First-principles data

Formula	Symmetry	Case	Theory	Result
Rb2WCl6	C2/m, monoclinic	-	HSE	calculated energy band gap 1.34 eV
Au2AgGa	P4/mmm, tetragonal	-	r²SCAN	electron occupation of the 4p subshell per gallium atom 2.3; normalized first moment of the occupied Ga 4p projected density of states about E_F -4.75 eV
MgZnSe2	Pmn21, orthorhombic	electrons in the conduction band	HSE06 + SOC	Seebeck coefficient (1e+18 cm⁻³ doping, 300 K) -270 μV K⁻¹; Seebeck coefficient (1e+19 cm⁻³ doping, 300 K) -104 μV K⁻¹; Seebeck coefficient (1e+20 cm⁻³ doping, 300 K) -27 μV K⁻¹
Cu5AuGe2	I4/mmm, tetragonal	-	r²SCAN	imaginary part of the interband dielectric function at 3 eV 11; imaginary part of the interband dielectric function at 5 eV 6.6
C10H24N2O4	C2/m, monoclinic	-	r2SCAN+rVV10 shifted to the HSE06 gap	long-wavelength index of refraction 1.52; high-frequency dielectric constant ε_∞ 2.31; n(589 nm) 1.53; birefringence Δn at long wavelengths 0.091; optical birefringence at 589 nm 0.097; Abbe number V_d 65
Hf4GaSnN2	P-6m2, hexagonal	-	r²SCAN	Hf 5d projected DOS at the Fermi level (states/eV per Hf atom) 0.53; Ga 4s projected DOS at the Fermi level (states/eV per Ga atom) 0.022; Ga 4p projected DOS at the Fermi level (states/eV per Ga atom) 0.21; Sn 5s projected DOS at the Fermi level (states/eV per Sn atom) 0.043; Sn 5p projected DOS at the Fermi level (states/eV per Sn atom) 0.20; N 2p projected DOS at the Fermi level (states/eV per N atom) 0.075
Cu2CdSiSe3S	Cm	Se on S's site, in the growth that favours it most	r2SCAN with HSE06 band edges	formation energy in the 0 charge state with the Fermi level at the valence band maximum -0.07 eV
BaPd2In	P63/mmc, hexagonal	-	r²SCAN	shear modulus G 20.0 GPa; Young's modulus E 53.3 GPa; negative ratio of transverse to axial strain 0.33; crystal density 7.41 g/cm^3; bulk modulus under hydrostatic loading 49.4 GPa; universal anisotropic index 1.0